Simulation summary

According to r2SCAN, Ba3Zn2Al4 in No. 12 has a ρλ figure of merit along the worst transport axis of 58.8 ×10⁻¹⁶ Ω m².
According to r2SCAN, In2Ga5N7 in No. 160 has a V/N of 12.5 Å^3/atom.
At the r2SCAN level, Na2Ba2UO2S4 in No. 2 (+3% biaxial strain in the (001) plane) shows a lattice constant a of 6.580 Å, a b-axis length of 6.943 Å, a lattice constant c of 6.669 Å, a mass per unit volume of 4.480 g cm⁻³, an avg. NN distance r_NN of 2.452 Å and a shortest Na nearest-neighbour distance of 2.497 Å.
At the r2SCAN level, Ta4NiP in No. 97 shows a lightness (L*) of 76, an a* coordinate in CIELAB color space of 1, a b* value of -1 and a C* value in CIELAB color space of 2.
According to r2SCAN, Ca3PtZn2 in No. 62 has a V/N of 25.9 Å^3/atom.
According to r²SCAN+rVV10, MnCr3Te8 in No. 166 has a plasma energy of 3.26 eV, a Fermi velocity v_F (rms) of 5.51 ×10⁵ m/s, an electrical resistivity times electron MFP of 27.7 ×10⁻¹⁶ Ω m², a lowest plasma frequency ω_p of 2.43 eV, a max. plasma freq. of 3.60 eV and a ρλ along the most favorable axis of 22.5 ×10⁻¹⁶ Ω m².
At the r²SCAN+rVV10 with HSE06 band edges level, the Va_Se defect in ordered Mg0.5Hg0.5Se in No. 8 (site 2a at 0.31 0 0.44, in the growth that favours it most) (remark: further charges may be stable) shows a defect formation energy ΔH_D,q (q = +2, E_F = E_V) of -0.16 eV and a defect formation energy ΔH_D,q (q = 0, E_F = E_V) of 1.51 eV.
According to r²SCAN+rVV10, Rb2ReBr5F in I4mm has a Re-projected spin moment magnitude from a calculation with spin-orbit coupling of 1.30 μB.
At the r2SCAN level, BaSr3O3 in No. 46 shows a V/N of 27.8 Å^3/atom.
According to r²SCAN+rVV10, La6TcBr10 in P-1 has an electron density-of-states effective mass of 4.0 m0, an effective density of states in the conduction band at 300 K of 2e+20 per cm³, an energy of the next same-spin conduction band above the lowest conduction band of 0.07 eV, a m_h* of 28 m0, a DOS effective mass m*_DOS (holes) of 10 m0 and an effective DOS N_v (T = 300 K) of 8.1e+20 per cm³.
At the r2SCAN level, RbSbS3 in No. 4 shows a V/N of 30.7 Å^3/atom.
According to HSE06+D3, a sheet of TiSn3S2Se6 in Cm (1 layer) has an avg. NN distance r_NN of 2.593 Å, a height difference Δz between the highest and lowest atoms of 3.191 Å, a lattice constant a of 3.713 Å and a b-axis length of 12.91 Å.